| Formula | Symmetry | Functional | Isochoric heat capacity (50 K) [J/(mol K)] | Isochoric heat capacity (100 K) [J/(mol K)] | Isochoric heat capacity (200 K) [J/(mol K)] | Isochoric heat capacity (298 K) [J/(mol K)] | Isochoric heat capacity (600 K) [J/(mol K)] | Isochoric heat capacity (1000 K) [J/(mol K)] |
|---|---|---|---|---|---|---|---|---|
| NiAlS2 | I212121 | r²SCAN | 18.8 | 43.2 | 73.2 | 85.6 | 96.0 | 98.4 |